r²SCAN with spin–orbit coupling gives n-type carriers in GaTaF6 (space group Fm-3m, No. 225) (remark: The electrons are so heavy that they may hop rather than move in bands, which the calculation assumes) a S (300 K, doping 1e+18 cm⁻³) of -781 μV/K, a S (300 K, doping 1e+19 cm⁻³) of -583 μV/K, a S (300 K, doping 1e+20 cm⁻³) of -384 μV/K and a S (300 K, doping 1e+21 cm⁻³) of -187 μV/K.
r²SCAN with spin–orbit coupling predicts that p-type carriers in pavonite (AgBi3S5) (remark: The undoped crystal's own electrons and holes change the coefficient by 10 μV/K or more up to 10¹⁹ per cm³ at 600 K and up to 10²⁰ at 900 K, and the second set's often at heavier doping and lower temperature too. Those values, of which some even have their sign reversed, hang on the gap, and on giving electrons and holes the same relaxation time. r2SCAN usually makes a gap too narrow) has a S (300 K, doping 1e+18 cm⁻³) of 478 μV/K, a S (300 K, doping 1e+19 cm⁻³) of 286 μV/K, a S (300 K, doping 1e+20 cm⁻³) of 139 μV/K and a S (300 K, doping 1e+21 cm⁻³) of 71 μV/K.
HSE06 with spin–orbit coupling predicts that n-type carriers in GaF2 (space group C2/c, No. 15) has a S (300 K, doping 1e+18 cm⁻³) of -419 μV/K, a S (300 K, doping 1e+19 cm⁻³) of -227 μV/K and a S (300 K, doping 1e+20 cm⁻³) of -76 μV/K.
HSE06 with spin–orbit coupling predicts that p-type carriers in LaY2N3 (space group C2/m, No. 12) has a S (300 K, doping 1e+18 cm⁻³) of 540 μV/K, a S (300 K, doping 1e+19 cm⁻³) of 347 μV/K, a S (300 K, doping 1e+20 cm⁻³) of 191 μV/K and a S (300 K, doping 1e+21 cm⁻³) of 80 μV/K.
HSE06 with spin–orbit coupling predicts that n-type carriers in Ba4AgSb3O12 (space group Im-3m, No. 229) has a S (300 K, doping 1e+18 cm⁻³) of -326 μV/K, a S (300 K, doping 1e+19 cm⁻³) of -146 μV/K and a S (300 K, doping 1e+20 cm⁻³) of -39 μV/K.
HSE06 with spin–orbit coupling predicts that holes in SiSe (space group Cmc21) has a S (300 K, doping 1e+18 cm⁻³) of 514 μV/K, a S (300 K, doping 1e+19 cm⁻³) of 317 μV/K, a S (300 K, doping 1e+20 cm⁻³) of 133 μV/K and a S (300 K, doping 1e+21 cm⁻³) of 28 μV/K.
HSE06 with spin–orbit coupling gives n-type carriers in BaGeTeO6 (space group P-31c, No. 163) a S (300 K, doping 1e+18 cm⁻³) of -398 μV/K, a S (300 K, doping 1e+19 cm⁻³) of -208 μV/K and a S (300 K, doping 1e+20 cm⁻³) of -70 μV/K.
r²SCAN with spin–orbit coupling gives p-type carriers in Na4Ti5O12 (space group C2/m, No. 12) a S (300 K, doping 1e+18 cm⁻³) of 720 μV/K, a S (300 K, doping 1e+19 cm⁻³) of 522 μV/K, a S (300 K, doping 1e+20 cm⁻³) of 323 μV/K and a S (300 K, doping 1e+21 cm⁻³) of 120 μV/K.
HSE06 gives holes in TbPO4 (space group I41/amd) a S (300 K, doping 1e+18 cm⁻³) of 685 μV/K, a S (300 K, doping 1e+19 cm⁻³) of 488 μV/K, a S (300 K, doping 1e+20 cm⁻³) of 295 μV/K and a S (300 K, doping 1e+21 cm⁻³) of 152 μV/K.
r²SCAN with spin–orbit coupling gives p-type carriers in Ag3BiCd2O6 (space group C2/m, No. 12) (remark: The undoped crystal's own electrons and holes change the coefficient by 10 μV/K or more up to 10²¹ per cm³ at 300 K, up to 10²¹ at 600 K and up to 10²¹ at 900 K, and the second set's often at heavier doping and lower temperature too. Those values, of which some even have their sign reversed, hang on the overlap, and on giving electrons and holes the same relaxation time. r2SCAN can close a real gap. HSE06 gives these bands a gap of 0.76 eV) a S (300 K, doping 1e+18 cm⁻³) of 9 μV/K, a S (300 K, doping 1e+19 cm⁻³) of 18 μV/K, a S (300 K, doping 1e+20 cm⁻³) of 94 μV/K and a S (300 K, doping 1e+21 cm⁻³) of 130 μV/K.
HSE06 with spin–orbit coupling predicts that n-type carriers in Tl2HgSiSe4 (space group I-42m, No. 121) has a S (300 K, doping 1e+18 cm⁻³) of -416 μV/K, a S (300 K, doping 1e+19 cm⁻³) of -226 μV/K and a S (300 K, doping 1e+20 cm⁻³) of -86 μV/K.
r²SCAN with spin–orbit coupling gives p-type carriers in ε-Bi2O3 (space group Pccn, No. 56) a S (300 K, doping 1e+18 cm⁻³) of 547 μV/K, a S (300 K, doping 1e+19 cm⁻³) of 351 μV/K, a S (300 K, doping 1e+20 cm⁻³) of 173 μV/K and a S (300 K, doping 1e+21 cm⁻³) of 83 μV/K.
HSE06 with spin–orbit coupling predicts that electrons in BaVO3Cl (space group Pnma) has a S (300 K, doping 1e+18 cm⁻³) of -636 μV/K, a S (300 K, doping 1e+19 cm⁻³) of -438 μV/K, a S (300 K, doping 1e+20 cm⁻³) of -245 μV/K and a S (300 K, doping 1e+21 cm⁻³) of -84 μV/K.
r²SCAN with spin–orbit coupling predicts that p-type carriers in Mg2OsH6 (space group Fm-3m, No. 225) (remark: The holes are so heavy that they may hop rather than move in bands, which the calculation assumes) has a S (300 K, doping 1e+18 cm⁻³) of 787 μV/K, a S (300 K, doping 1e+19 cm⁻³) of 589 μV/K, a S (300 K, doping 1e+20 cm⁻³) of 392 μV/K and a S (300 K, doping 1e+21 cm⁻³) of 202 μV/K.
HSE06 with spin–orbit coupling predicts that n-type carriers in MgHgSn2P4 (space group I-4, No. 82) has a S (300 K, doping 1e+18 cm⁻³) of -211 μV/K, a S (300 K, doping 1e+19 cm⁻³) of -71 μV/K and a S (300 K, doping 1e+20 cm⁻³) of -39 μV/K.
HSE06 with spin–orbit coupling predicts that p-type carriers in Na3Rh(NO2)6 (space group R-3m, No. 166) has a S (300 K, doping 1e+18 cm⁻³) of 739 μV/K, a S (300 K, doping 1e+19 cm⁻³) of 540 μV/K, a S (300 K, doping 1e+20 cm⁻³) of 342 μV/K and a S (300 K, doping 1e+21 cm⁻³) of 147 μV/K.